Sc4Sb3Se (space group Cmmm) / LAK (remark: doubtful: it includes the strain energy of another functional's geometry) / formation energy -1.08 eV atom⁻¹
NaRhO2 (space group R3m, #160) / MACE-MPA-0 (machine-learned potential) / formation energy -1.22 eV atom⁻¹
Zr6Pt7Al16 (space group Fm-3m, #225) / r2SCAN / formation energy -1.00 eV atom⁻¹
Y6RhTe5 (space group C2/m) / r2SCAN+rVV10 / formation energy -1.49 eV atom⁻¹
CsAg3S2 (space group C2/m, #12) / r2SCAN / formation energy -0.51 eV atom⁻¹
Cu3Si2 (space group R-3c, #167) / r2SCAN / formation energy 0.19 eV atom⁻¹
Sc2Ti2O7 (space group C2/m, #12) / r2SCANh / formation energy -3.60 eV atom⁻¹
ordered AgAlSe0.5S1.5 (space group C2, #5) / PBEsol / formation energy -0.71 eV atom⁻¹